Computed values

## chalcopyrite MgGeP₂
DFT (PBEsol) results
unit cell volume (16 atoms): 350.6 Å³

## Hf₂Re₃N₂ in I4/mmm, No. 139
r2SCAN meta-GGA results
cell volume V (14 atoms): 182.1 Å³

## LiCaAlN₂ in P2₁/c, No. 14
r2SCAN+rVV10 results
conventional cell volume: 226.0 Å³
number of formula units Z: 4
volume per atom: 11.30 Å³

## ordered MgS₀.₅Se₀.₅ in P-4m2, No. 115
revPBE+D3(BJ) results
remark: doubtful: the cell isn't fully relaxed
volume of the conventional unit cell: 96.19 Å³
number of atoms in the cell: 4
volume per atom: 24.05 Å³